Simulation summary

| compound | space group | functional | remark | magnetic moment [μB per formula unit] |
|---|---|---|---|---|
| tetragonal Mn$_2$CoZnC | P4/mmm, tetragonal | LDA | other calculations of this phase find no net moment | 3.29 |
| hexagonal NaGa$_2$Mo$_6$N$_9$ | P$\bar{6}$, hexagonal | r²SCAN | - | 0.00 |
| orthorhombic K$_2$VF$_7$ | Pmmn, orthorhombic | r²SCAN | - | 0.00 |
| rhombohedral Lu$_3$Zn$_2$P$_3$S$_2$ | R3m, rhombohedral | r²SCAN+rVV10 | - | 0.00 |
| CoPtAgCu | Pmm2 | LDA | another spin order may be lower | 1.72 |
| tetragonal LiGa$_2$Al | P4/mmm, tetragonal | r²SCAN | - | 0.00 |
| trigonal PtTe$_5$ | P$\bar{3}$m1, trigonal | r²SCAN | - | 0.00 |
| hexagonal ZrBeB | P$\bar{6}$m2, hexagonal | r²SCAN | - | 0.00 |
| hexagonal WIr$_3$Si$_4$ | P$\bar{6}$m2, hexagonal | r²SCAN | - | 0.00 |
| AgRu3O12 | R3c | r²SCAN | - | 1.00 |
| orthorhombic Ca$_2$SnO$_4$ | Pbam, orthorhombic | r²SCAN | - | 0.00 |
| Mg3ZrSe4 | R-3m | r²SCAN+rVV10 | - | 0.00 |
| VIn2Ga2 | Fmmm | BEEF-vdW | another spin order may be lower | 0.74 |
| orthorhombic VSTe | I2$_1$2$_1$2$_1$, orthorhombic | SCAN+rVV10 | another spin order may be lower | 1.00 |
| LaRhPtP2 | P4/nmm | r²SCAN | - | 0.00 |
| trigonal Mg$_3$Al$_2$N$_4$ | P$\bar{3}$m1, trigonal | HSE06 | - | 0.00 |